Computed values

DFT (PBEsol) gives trigonal YAgSe₂ (space group P3m1) a volume of the conventional unit cell (4 atoms) of 101.0 Å³ and a volume per atom of 25.24 Å³.
BLYP gives orthorhombic Al₂SiO₄(OH)₂ (space group Pnma) a volume of the conventional unit cell (44 atoms) of 377.1 Å³.
DFT (PBEsol) gives orthorhombic zirconium disulfide (space group Pbca) a volume of the conventional unit cell (Z = 8) of 463.5 Å³.
r2SCAN+rVV10 gives Cs2AcPaS4 (space group P2/m) a volume of the conventional unit cell (8 atoms) of 255.9 Å³.
GAM gives MoFe3Si2 (space group P4/mmm) a volume of the conventional unit cell (6 atoms) of 65.69 Å³.
DFT (r2SCAN) predicts that cubic iron disilicide (space group Fm3̄m) has a volume of the conventional unit cell of 152.6 Å³ and a number of atoms in the cell of 12.
rVV10 gives SnBi2Te4 (space group R-3m) a volume of the conventional unit cell (hexagonal axes, Z = 3) of 745.1 Å³.
PET-OMAD-S (machine-learned potential) gives tetragonal K₂Li₂SeTe (space group P4mm) a volume of the conventional unit cell of 158.3 Å³ and a number of formula units Z of 1.
PET-OMat-S (machine-learned potential) gives BiNbO4 (space group Pbcn) a volume of the conventional unit cell of 352.7 Å³, a number of atoms in the cell of 24 and a volume per atom of 14.70 Å³.
DFT (PBE) gives CuPt-ordered Ga₂AsSb a volume of the conventional unit cell (hexagonal axes, 12 atoms) of 322.9 Å³ and a volume per atom of 26.91 Å³.
r2SCANh predicts that orthorhombic CsSmCdSe₃ (space group Cmcm) has a volume of the conventional unit cell of 789.4 Å³, a number of formula units Z of 4 and a volume per atom of 32.89 Å³.
r2SCAN+U gives monoclinic Ba₃ScMo₂O₉ (space group Cm) a volume of the conventional unit cell of 411.9 Å³ and a number of atoms in the cell of 30.